DFT results

At the GGA-PBE level, Ag2MnSi [Fm-3m] (remark: another spin order may be lower) shows a net magnetic moment of 4.14 μB/formula unit.

According to r²SCAN+rVV10, BiSb2Se5 [P-3m1] has a magnetic moment of 0.00 μB per formula unit.

According to r²SCAN+U, SrMnCl6 [R3] has a magnetic moment of 3.00 μB/formula unit.

At the r²SCAN+rVV10 level, In2LuS4 [Imma, no. 74] shows a net magnetic moment per formula unit of 0.00 μB.

According to HSEsol, PtCs2Sb2 [Cmcm, no. 63] has a net moment per formula unit of 0.67 μB.

According to r²SCAN, MnCoGe [P4/nmm] (remark: the magnetic order is undecided) has a total spin moment of 4.58 μB/formula unit.

According to r²SCAN, IrOs2FeMn2 [P4/mmm, no. 123] has a net magnetic moment of 0.00 μB/formula unit.

At the HSE level, Ni3Pt3Co2 [Pm, no. 6] (remark: another spin order may be lower) shows a magnetic moment of 8.46 μB/formula unit.

According to revPBE, FeNi [Pm-3m, no. 221] has a total magnetic moment per formula unit of 3.63 μB.

At the HSEsol level, Nb2TiO6 [Pmn21, no. 31] shows a net moment per formula unit of 0.00 μB.

At the r²SCAN+rVV10 level, ZnHg2S3 [Cmc21, no. 36] shows a net magnetic moment of 0.00 μB/formula unit.

At the r²SCAN level, Ni4SrGe4 [I4/m, no. 87] shows a total spin moment of 0.00 μB/formula unit.